Task: estimate the PBEsol result for Sn3C5 [P-43m, No. 215].
Answer: volume of the conventional unit cell 102.1 Å³ and number of atoms in the cell 8